{"compound": "RbCdBe2F8", "space_group": "No. 12", "method": "r²SCAN", "energy separation between the spin-up and spin-down valence-band maxima [eV]": 0.01}